First-principles data

According to DFT (r2SCAN), Fe₂VGe (Fm3̄m) has a net magnetic moment of 0.00 μB/formula unit. According to DFT (r2SCAN), Ag₂GaO₃ (C2/m) has a total spin moment of 0.00 μB per formula unit. According to DFT (r2SCAN), Ta₂V₃Si₃ (I4cm) has a total magnetic moment of 0.00 μB/formula unit. At the DFT (r2SCAN) level, V₂CuSn (I4/mcm) shows a net moment per formula unit of 0.00 μB. At the DFT (r2SCAN) level, NiIr₄ZnGa₂ (P4/mmm) shows a magnetic moment of 2.05 μB per formula unit. At the r²SCAN+rVV10 level, Ba₃In₂O₄Te₂ (Amm2) shows a magnetic moment per formula unit of 0.00 μB. At the optPBE-vdW level, SrLaNiO₄ (I4mm) shows a magnetic moment of 0.29 μB per formula unit. According to DFT (PBE), vacancy-ordered double perovskite rubidium hexachlorotitanate has a magnetic moment of 0.00 μB per formula unit.